| Compound | Space group | Theory | Remark | Result |
|---|---|---|---|---|
| NbVSe₅ | C2 | HSE | - | volume of the conventional unit cell 662.3 Å³; number of atoms in the cell 28; volume per atom 23.65 Å³ |
| Mn₂Al | I4/mmm | PET-OMat-S (machine-learned potential) | - | volume of the conventional unit cell (Z = 2) 68.99 Å³ |
| Ga₄Al₂AsP₅ | Cm | optPBE-vdW | - | volume of the conventional unit cell 515.8 Å³; number of formula units Z 2 |
| TiSeTe | R3m | rev-vdW-DF2 | - | volume of the conventional unit cell (hexagonal axes) 224.9 Å³; number of formula units Z 3 |
| CdSiBi2 | I-42d | GGA-PBEsol | - | volume of the conventional unit cell 528.0 Å³; number of formula units Z 4 |
| Li3MnAl2NbO7 | Pca21 | r2SCAN+U | - | volume of the conventional unit cell (56 atoms) 505.1 Å³ |
| Zr4CN3 | I4/mmm | r²SCAN | - | volume of the conventional unit cell (16 atoms) 197.1 Å³ |
| TaNb₂Au₆Ga₃ | Cmmm | r²SCAN | - | volume of the conventional unit cell (24 atoms) 410.2 Å³; volume per atom 17.09 Å³ |
| Zn2InAl2 | I4/mmm | GGA-PBEsol | - | volume of the conventional unit cell 181.2 Å³; number of formula units Z 2 |
| GeSi9 | I-4m2 | GFN1-xTB (tight binding) | - | volume of the conventional unit cell (20 atoms) 443.8 Å³ |
| Mg₃Au₄Al | I4/mmm | SG4 | - | volume of the conventional unit cell 268.8 Å³; number of formula units Z 2 |
| TiMoS₄ | P6̄m2 | PBE+D3(BJ) | - | volume of the conventional unit cell (Z = 1) 106.4 Å³ |
| SrNiSi | P4/nmm | r2SCAN+rVV10 | - | volume of the conventional unit cell 138.7 Å³; number of formula units Z 2 |
| W₃MoSi₈ | Immm | GGA-PBE | - | volume of the conventional unit cell 327.8 Å³; number of formula units Z 2 |
| Ta₄CuNi₂ | Cmmm | EAM (force field) | - | volume of the conventional unit cell (Z = 2) 209.1 Å³ |
| NaCl-type yttrium monoselenide | - | rSCAN | - | volume of the conventional unit cell 190.3 Å³; number of formula units Z 4; volume per atom 23.79 Å³ |
| HCrO₂ | Pm | MACE-MPA-0 (machine-learned potential) | doubtful | volume of the conventional unit cell (Z = 1) 35.22 Å³ |
| BaHF (barium hydride fluoride) | F4̄3m | GGA-PBEsol | - | volume of the conventional unit cell (12 atoms) 239.0 Å³; volume per atom 19.91 Å³ |
| BaSrZr₂O₆ | Amm2 | GGA-PBEsol | - | volume of the conventional unit cell 288.6 Å³; number of formula units Z 2 |
| Ga₅N₃As₂ | R3m | MACE-MPA-0 (machine-learned potential) | - | volume of the conventional unit cell (hexagonal axes, 30 atoms) 476.0 Å³ |
| Li₂MgY₃S₆ | C2/m | PET-OMat-S (machine-learned potential) | - | volume of the conventional unit cell (Z = 2) 477.7 Å³ |
| PbFeO(BO3) | Pnma | r2SCAN+U | - | volume of the conventional unit cell (28 atoms) 355.3 Å³; volume per atom 12.69 Å³ |
| SrCaN | P3m1 | optB86b-vdW | - | volume of the conventional unit cell 77.79 Å³; number of formula units Z 1 |
| Rn | P63/mmc | HSE06+D3 | - | volume of the conventional unit cell (2 atoms) 154.2 Å³ |